Calculated properties

When geversite (PtSb₂) is calculated with r2SCAN + spin-orbit coupling (remark: The undoped crystal's own electrons and holes change the coefficient by 10 μV/K or more up to 10¹⁹ per cm³ at 300 K, up to 10²⁰ at 600 K and up to 10²⁰ at 900 K, and the second set's often at heavier doping and lower temperature too. Those values hang on the gap, and on giving electrons and holes the same relaxation time. HSE06 gives these bands a gap of 0.11 eV), the 300 K conductivity-to-relaxation-time ratio (undoped) is 2.2 ×10¹⁸ per Ω m s, the 600 K conductivity-to-relaxation-time ratio (undoped) is 9.2 ×10¹⁸ per Ω m s and the 900 K conductivity-to-relaxation-time ratio (undoped) is 20 ×10¹⁸ per Ω m s. When LaAgBiO (P4/nmm) is calculated with r2SCAN, the La 5d projected DOS at the Fermi level (states/eV per La atom) is 0.086, the La 4f projected DOS at the Fermi level (states/eV per La atom) is 0.028, the Ag 4d projected DOS at the Fermi level (states/eV per Ag atom) is 0.062, the Bi 6s projected DOS at the Fermi level (states/eV per Bi atom) is 0.016, the Bi 6p projected DOS at the Fermi level (states/eV per Bi atom) is 0.69 and the O 2p projected DOS at the Fermi level (states/eV per O atom) is 0.016. We ran r2SCAN on the (11-20) surface plane of lithium niobate-type MgTiO₃ (film 10.1 angstroms in thickness) and found that its conduction band minimum below the vacuum level is 4.02 eV. When CsRb(BH4)2 (P-3m1) is calculated with r2SCAN, the nearest-neighbour bond length d(B–H) is 1.22 Å, the nearest-neighbour bond length d(Cs–H) is 2.97 Å and the nearest-neighbour bond length d(Rb–H) is 2.98 Å. When Ge3As2Se6 (R-3m) is calculated with r2SCAN+rVV10, the layer exfoliation energy is 20.2 meV/Å², the exfoliation energy is 24 meV per atom, the monolayer E_vac − E_VBM is 4.92 eV and the single-layer electron affinity is 4.48 eV. When the (10-11) surface plane of Li₅In₄ (P-3m1) (Li termination above In, Li and In) is calculated with r2SCAN, the work function Φ is 3.56 eV. When W₂TiMoS₈ (Pmm2) is calculated with r2SCAN+rVV10, the E_form is -1.09 eV per atom. When the 119Sn Mössbauer spectrum of Rh2ZrSn (I4/mmm) is calculated with r2SCAN, the Sn isomer shift δ (vs. CaSnO₃ or SnO₂) is 1.41 mm/s, the Sn quadrupole splitting is -0.35 mm/s, the EFG tensor eigenvalue Vzz for Sn is 4.18 ×10²¹ V/m² and the Sn quadrupolar asymmetry parameter ηQ is 0.00.